According to r²SCAN, Ag3PtCl6F2 (space group C2/m) has a net spin moment (with spin-orbit coupling) of 0.94 μB per formula unit.
According to r2SCAN+U, Cu2O6RhTe (space group P-1, #2) has a net spin moment (with spin-orbit coupling) of 0.99 μB per formula unit.
According to r2SCAN+rVV10, Te2Y5Zn2 (space group Cmce, #64) has a net spin moment (with spin-orbit coupling) of 0.82 μB per formula unit.
At the r²SCAN level, Ni6SbSe2 (space group I4mm) shows a net spin moment (with spin-orbit coupling) of 0.65 μB per formula unit.
At the r²SCAN level, AlLa4OSn (space group Cmcm, #63) shows a net spin moment (with spin-orbit coupling) of 0.64 μB per formula unit.
At the r2SCAN+rVV10 level, La8Ir3Te4Se (space group R-3m) shows a net spin moment (with spin-orbit coupling) of 0.89 μB per formula unit.
According to r²SCAN, Fe8MgTa3 (space group P3m1, #156) has a net spin moment (with spin-orbit coupling) of 15.32 μB per formula unit.
According to r2SCAN+U, Ba4CaO12U3 (space group C2/m, #12) has a net spin moment (with spin-orbit coupling) of 3.76 μB per formula unit.
According to r²SCAN, NbSn3Ti12 (space group Pmmm, #47) has a net spin moment (with spin-orbit coupling) of 5.60 μB per formula unit.
At the r²SCAN level, V2WAl (space group Ama2) shows a net spin moment (with spin-orbit coupling) of 0.87 μB per formula unit.
According to r²SCAN, MgNi14W (space group P4/mmm, #123) has a net spin moment (with spin-orbit coupling) of 6.74 μB per formula unit.
According to r2SCAN+rVV10, Ba7BiS5 (space group Cmcm, #63) has a net spin moment (with spin-orbit coupling) of 0.94 μB per formula unit.